According to DFT-r2SCAN, AuNi3Ca2Ge4 (P-4m2) has an unscreened Drude ħω_p of 4.83 eV, a lowest bare plasma energy over all polarisations of 3.22 eV, a lowest bulk plasmon energy of 15.40 eV, a −Re(ε)/Im(ε) at a wavelength of 633 nm of 0.59, a solar absorptance αs (opaque) of 36 % and a T_vis of a 10 nm film of 39 %. At the DFT-HSE06 level, NpTlS2Cl (P2_1/m) shows a calculated Eg of 2.2 eV. According to DFT-HSE06, Am2GaSbO7 (Imma) has a calculated Eg of 2.2 eV. At the DFT-r2SCAN level, Dy3Cu3Sb4 (I-43d) (remark: 4f levels left out) shows a ΔE_hull of 0.0 meV/atom, a density ρ of 8.92 g/cc and a formation energy per atom including spin-orbit coupling of -0.837 eV/atom. At the DFT-PBEsol level, Be2Zn3SSe4 (R3m) shows a Debye characteristic temperature from elastic data of 340.6 K. According to r²SCAN+rVV10, BiAs3 (R-3m) has a smallest arsenic–arsenic separation d_min of 2.49 Å and a shortest Bi–As distance of 2.83 Å. According to r²SCAN+rVV10, C12H13ClN2OS (P-1) has an average Bader volume of C of 9.3 Å^3, an average Bader volume of H of 6.1 Å^3, an average Bader volume of O of 17.8 Å^3, an average Bader volume of N of 11.6 Å^3, an average Bader volume of S of 30.7 Å^3 and an average Bader volume of Cl of 29.9 Å^3. According to DFT-r2SCAN, GaMg2 (P-62c) has a density ρ of 3.33 g/cc, a formation energy with respect to competing phases of -3 meV/atom, an atomisation energy per atom of 2.24 eV/atom and a total DOS at the Fermi energy of 0.29 per eV per atom. In the lab, it shows a density of 3.25 g/cm³ (single crystal, X-ray density).